{"compound": "Pd3GeP16F48", "space_group": "R3m", "method": "r2SCAN+rVV10", "remark": "the magnetic order is undecided", "total magnetic moment [μB/formula unit]": 2.00}
{"compound": "Zn2Pt2La", "space_group": "I4/mmm", "method": "PBEsol", "total magnetic moment [μB/formula unit]": 0.00}
{"compound": "NiMnS2", "space_group": "P-3m1", "method": "r2SCAN+rVV10", "total magnetic moment [μB/formula unit]": 3.0}
{"compound": "BiBaLi", "space_group": "P-6m2", "method": "r2SCAN+rVV10", "total magnetic moment [μB/formula unit]": 0.00}